Computed values

DFT (r2SCAN) gives CuS2O7 [P-1, No. 2] (keeping the CdS2O7 lattice) a maximum atom-resolved spin moment of 0.743 μ_B.
HSEsol predicts that Nb2MoVS8 [Pmm2] has a maximum atom-resolved spin moment of 1.395 μ_B.
DFT-LDA gives VBaO3 [Pm-3m, No. 221] (+3% [111] uniaxial strain) (remark: doubtful) a maximum atom-resolved spin moment of 0.000 μ_B.
DFT (r2SCAN) predicts that the (11-20) surface of FeCo4Ni3 [R3m] (3.7 Å film) has a maximum atom-resolved spin moment of 3.213 μ_B.